{"compound": "Sc8AgTe3", "space_group": "Pm", "method": "r2SCAN", "density of states at the Fermi energy [per eV per atom]": 0.89}
{"compound": "Sr3Pt3Ga8", "space_group": "C2/m", "method": "r2SCAN", "density of states at the Fermi energy [per eV per atom]": 0.30}
{"compound": "BaLa8Co4", "space_group": "I4/m", "method": "r2SCAN", "density of states at the Fermi energy [per eV per atom]": 0.75}
{"compound": "Ca3Ag2Ga4", "space_group": "C2/m", "method": "r2SCAN", "density of states at the Fermi energy [per eV per atom]": 0.38}
{"compound": "Y4Ir2Cu", "space_group": "R-3m", "method": "r2SCAN", "density of states at the Fermi energy [per eV per atom]": 0.67}
{"compound": "Sc8As3PS3", "space_group": "R-3m", "method": "r2SCAN", "density of states at the Fermi energy [per eV per atom]": 0.45}
{"compound": "Fe2Ir3", "space_group": "R-3m", "method": "r2SCAN", "density of states at the Fermi energy [per eV per atom]": 0.88}
{"compound": "SrAu2Si2", "space_group": "P4/nmm", "method": "r2SCAN", "density of states at the Fermi energy [per eV per atom]": 0.37}
{"compound": "Cu5Au2Si", "space_group": "I4/mmm", "method": "r2SCAN", "density of states at the Fermi energy [per eV per atom]": 0.28}
{"compound": "Ti3PdPt2ZnIn2", "space_group": "Amm2", "method": "r2SCAN", "density of states at the Fermi energy [per eV per atom]": 0.29}
{"compound": "NiIr2Se4", "space_group": "Fd-3m", "method": "r2SCAN", "density of states at the Fermi energy [per eV per atom]": 0.52}
{"compound": "Y3Pt4Zn2", "space_group": "C2/m", "method": "r2SCAN", "density of states at the Fermi energy [per eV per atom]": 0.53}